[r²SCAN with HSE06 band edges] MgZn₂S₃ (Imm2), lithium atom occupying a magnesium lattice site, at the defect's most favorable μ limit (remark: further charges may be stable): formation energy for E_F in the middle of the band gap = -0.10 eV
[r2SCAN] Zr₂TaRu₅Si₂ (P4/mbm): number of electrons in occupied 3p states per Si atom = 2.7, occupied Si 3p band centre relative to E_F = -4.92 eV
[r²SCAN+rVV10] hexagonal praseodymium bromide (10-10)/monoclinic gadolinium tantalate (010) interface: interface separation energy = 0.365 J m-2, shortest nearest-neighbor distance across the interface = 2.44 Å, interface dipole potential = 0.353 eV
[r²SCAN shifted to the HSE06 gap] CsCr3V2Se8 (C2/m): calculated energy difference ΔE (absorption onset minus band gap) = 0.06 eV, lowest photon energy with direct absorption coefficient α_dir ≥ 10 μm⁻¹ = 1.09 eV, 589 nm absorption coefficient due to k-conserving transitions = 29 per μm, limiting efficiency of a 0.5-micrometre-thick solar cell based on the direct absorption spectrum = 9.4 %